Computed values

fcc Ir [Fm-3m] | DFT (PBEsol) | conventional cell volume 56.23 Å³ | number of atoms in the cell 4